According to r²SCAN+rVV10, V2SiSe5 (C2/m, No. 12) has a volume of the conventional unit cell of 701.4 Å³ and a number of formula units Z of 4. At the r²SCAN+SOC level, NbW5Mo4 (P4/mmm, No. 123) shows a cell volume (10 atoms) of 159.8 Å³. According to PBE, ordered Ta0.5Nb0.5Te4 (P422, No. 89) has a cell volume of 304.4 Å³ and a number of atoms in the cell of 10. At the MACE-MPA-0 (machine-learned potential) level, Pt4Ni5 (I4/mmm, No. 139) shows a unit-cell volume of 238.0 Å³, a number of atoms in the cell of 18 and a volume per atom of 13.22 Å³. At the PBEsol level, HfVTi2N4 (Pmm2, No. 25) shows a unit-cell volume of 77.05 Å³ and a number of atoms in the cell of 8. According to SevenNet-l3i5 (machine-learned potential), GaAlBi2 (R3m, No. 160) has a unit cell volume (hexagonal axes) of 404.2 Å³ and a number of formula units Z of 3. At the r2SCAN level, HgS (Cmc21) shows a cell volume (Z = 4) of 208.5 Å³. At the TM level, TaNi4Cu (F-43m) shows a unit cell volume of 280.4 Å³ and a number of formula units Z of 4. At the PBEsol level, PtPdSn8 (C222, No. 21) shows a volume of the conventional unit cell (20 atoms) of 467.8 Å³. According to rVV10, Ta2WS4Se2 (P3m1, No. 156) has a volume of the unit cell of 188.7 Å³ and a number of formula units Z of 1. At the r2SCAN level, ordered ZnSe0.5S1.5 (P21, No. 4) shows a unit-cell volume (12 atoms) of 220.7 Å³. At the GFN1-xTB (tight binding) level, hexagonal close-packed platinum (remark: doubtful: it relaxed to a cell whose proportions differ from the given one's by over 8%) shows a volume of the unit cell (2 atoms) of 35.30 Å³. According to r2SCAN, lithium orthoplumbate (Cmcm, No. 63) has a unit cell volume of 390.6 Å³ and a number of formula units Z of 4. At the PET-MAD-S 1.6+D3(BJ) (machine-learned potential) level, Ba4SSe3 (Pmmm, No. 47) shows a unit cell volume of 280.8 Å³ and a number of formula units Z of 1. According to LDA, SeTe (C2/m, No. 12) (remark: doubtful: it relaxed to a cell whose proportions differ from the given one's by over 8%) has a volume of the unit cell (Z = 4) of 230.3 Å³. According to PET-OMat-S (machine-learned potential), AlZrN2 (P-3m1) has a volume of the conventional unit cell of 42.69 Å³, a number of atoms in the cell of 4 and a volume per atom of 10.67 Å³. According to vdW-DF2, MoRu5 (Cmmm, No. 65) has a unit cell volume (Z = 2) of 182.5 Å³ and a volume per atom of 15.21 Å³. According to PET-MAD-S 1.6 (machine-learned potential), tantalum(IV) carbide (P3m1, No. 156) has a volume of the conventional unit cell (20 atoms) of 279.5 Å³. At the MACE-MPA-0+D3(BJ) (machine-learned potential) level, Sb8S6TeSe5 (Pm, No. 6) shows a cell volume V of 524.1 Å³, a number of formula units Z of 1 and a volume per atom of 26.21 Å³. At the MACE-MPA-0 (machine-learned potential) level, TiMnFeGa (P-43m, No. 215) shows a unit cell volume (Z = 4) of 207.3 Å³. According to HSE06+D3(BJ), BiSb3Te6 (Cm) has a unit cell volume of 630.1 Å³ and a number of atoms in the cell of 20. According to r²SCAN+rVV10, MoV2S6 (R-3, No. 148) has a unit-cell volume (hexagonal axes, Z = 3) of 469.2 Å³. According to r2SCAN, LiNaPb2Br5Cl (P1, No. 1) has a cell volume V of 306.2 Å³ and a number of formula units Z of 1. According to r2SCAN, SrH(OH) (P21/m, No. 11) has a volume of the conventional unit cell (8 atoms) of 112.9 Å³ and a volume per atom of 14.11 Å³.